Calculated properties

CrMg2AsO6 (space group No. 63) was studied in r²SCAN, where its theoretical band gap on the k-point mesh, which may exceed the true gap (0 if below 0.1 eV) equals 0.26 eV.